DFT results

* InSn$_{2}$ (No. 69): DFT (PBEsol) cell volume V (12 atoms) 313.2 Å³
* Co$_{3}$CuInSb (No. 156): r2SCAN meta-GGA (remark: doubtful) cell volume V 83.20 Å³, number of atoms in the cell 6, volume per atom 13.87 Å³
* Ta$_{4}$RuAl$_{11}$ (No. 21): DFT-LDA cell volume V 486.2 Å³, number of formula units Z 2
* In2GaPSb2 (Imm2): DFT (PBE) cell volume V (12 atoms) 367.8 Å³, volume per atom 30.65 Å³
* FePt$_{5}$As (No. 123): r2SCAN meta-GGA cell volume V 109.5 Å³, number of formula units Z 1, volume per atom 15.64 Å³
* Cd$_{2}$NiC$_{10}$N$_{4}$O$_{8}$H$_{14}$Cl$_{4}$ (No. 2): r²SCAN+rVV10 cell volume V 503.4 Å³, number of formula units Z 1
* rock-salt PbSe (Fm-3m): PET-OMat (a learned potential that was trained on PBE), at its own relaxed structure and not DFT's cell volume V 240.2 Å³, number of formula units Z 4
* CuP$_{3}$ (No. 122): HSEsol cell volume V 268.5 Å³, number of formula units Z 4
* Nb$_{4}$CoIr$_{3}$Pb$_{4}$ (No. 215): r2SCAN meta-GGA cell volume V 241.7 Å³, number of formula units Z 1, volume per atom 20.14 Å³
* RbSnI3 (Pm-3m): SevenNet-0 (machine-learned potential) cell volume V (Z = 1) 243.5 Å³
* NiBi2 (Fm-3m): optB88-vdW cell volume V 297.1 Å³, number of atoms in the cell 12
* KLiO (No. 139): r2SCAN meta-GGA cell volume V 472.2 Å³, number of atoms in the cell 24, volume per atom 19.67 Å³
* RhNi$_{4}$ (No. 139): DFT (PBEsol) cell volume V 111.4 Å³, number of atoms in the cell 10
* CaNiSi2O6 (C2/c): PBE+U cell volume V (Z = 4) 451.6 Å³, volume per atom 11.29 Å³
* FeCo$_{6}$Ga$_{3}$ (No. 11): MACE-MPA-0 (machine-learned potential) cell volume V (20 atoms) 235.8 Å³
* cobalt metal (Co) (No. 225): DFT (PBE) cell volume V (4 atoms) 43.54 Å³
* Y3AlS (R-3m): SevenNet-0 (machine-learned potential) cell volume V (hexagonal axes, Z = 3) 420.6 Å³, volume per atom 28.04 Å³
* Ca$_{3}$Sc$_{2}$O$_{7}$ (No. 139): MACE-MPA-0 (machine-learned potential) cell volume V (24 atoms) 332.9 Å³
* Pt$_{7}$Co (No. 225): r2SCAN meta-GGA cell volume V (32 atoms) 479.8 Å³
* KMgAsO$_{4}$ (No. 5): DFT (PBEsol) cell volume V 246.8 Å³, number of atoms in the cell 14
* Fe5PdNi6 (Cmmm): DFT (PBEsol) cell volume V 267.2 Å³, number of formula units Z 2
* sulfurous anhydride (SO$_{2}$) (No. 41): r²SCAN+D3(BJ) (remark: doubtful) cell volume V 202.5 Å³, number of atoms in the cell 12
* SrCu2O2 (I41/amd): DFT (PBE) cell volume V 304.0 Å³, number of formula units Z 4
* ScAlN2 (C2/m): PET-OMat-S (machine-learned potential) cell volume V 243.1 Å³, number of formula units Z 6, volume per atom 10.13 Å³